First-principles data

crystal & space group & theory & result \\
\hline
Y2RuAu & P4/mmm & DFT-r2SCAN & electric field gradient V_zz at Y -0.04 ×10²¹ V/m²; electric field gradient V_zz at Ru 5.43 ×10²¹ V/m²; electric field gradient asymmetry η at the ruthenium nucleus 0.00; magnitude of e²qQ/h at the Ru site 60.4 MHz; highest pure quadrupole resonance frequency of ruthenium 18.1 MHz \\
YPd5Ga2 & I4/mmm & DFT-r2SCAN & electric field gradient V_zz at Y -1.84 ×10²¹ V/m²; electric field gradient asymmetry η at the yttrium nucleus 0.00; electric field gradient V_zz at Ga -3.42 ×10²¹ V/m²; electric field gradient asymmetry η at the gallium nucleus 0.00; magnitude of e²qQ/h at the Ga site 14.2 MHz; highest pure quadrupole resonance frequency of gallium 7.08 MHz \\
PuCl2F2 & Cmmm & r2SCAN+rVV10 & electric field gradient V_zz at Cl -7.39 ×10²¹ V/m²; electric field gradient asymmetry η at the chlorine nucleus 0.47; magnitude of e²qQ/h at the Cl site 14.6 MHz; highest pure quadrupole resonance frequency of chlorine 7.56 MHz; electric field gradient V_zz at F 3.86 ×10²¹ V/m²; electric field gradient asymmetry η at the fluorine nucleus 0.60 \\
TlNiInF6 & P312 & r2SCAN+U & electric field gradient V_zz at Tl -6.00 ×10²¹ V/m²; electric field gradient asymmetry η at the thallium nucleus 0.00; electric field gradient V_zz at Ni 0.43 ×10²¹ V/m²; electric field gradient asymmetry η at the nickel nucleus 0.00; magnitude of e²qQ/h at the Ni site 1.69 MHz; highest pure quadrupole resonance frequency of nickel 0.847 MHz \\
rhombohedral Mg₂Ga₁₃ & No. 166 & DFT-r2SCAN & electric field gradient V_zz at Mg -1.05 ×10²¹ V/m²; electric field gradient asymmetry η at the magnesium nucleus 0.00; magnitude of e²qQ/h at the Mg site 5.07 MHz; highest pure quadrupole resonance frequency of magnesium 1.52 MHz \\
CsOsIrP2 & I-4m2 & DFT-r2SCAN & electric field gradient V_zz at Cs -9.66 ×10²¹ V/m²; electric field gradient asymmetry η at the cesium nucleus 0.00; magnitude of e²qQ/h at the Cs site 0.801 MHz; highest pure quadrupole resonance frequency of cesium 0.172 MHz; electric field gradient V_zz at P -4.18 ×10²¹ V/m²; electric field gradient asymmetry η at the phosphorus nucleus 0.76 \\
cubic Na₄HF₃ & No. 221 & DFT-r2SCAN & electric field gradient V_zz at H 0.00 ×10²¹ V/m²; electric field gradient V_zz at F 0.032 ×10²¹ V/m²; electric field gradient asymmetry η at the fluorine nucleus 0.00 \\
MgTaNbO6 & P-31c & DFT-r2SCAN & electric field gradient V_zz at O 2.00 ×10²¹ V/m²; electric field gradient asymmetry η at the oxygen nucleus 0.44; magnitude of e²qQ/h at the O site 1.24 MHz; highest pure quadrupole resonance frequency of oxygen 0.359 MHz \\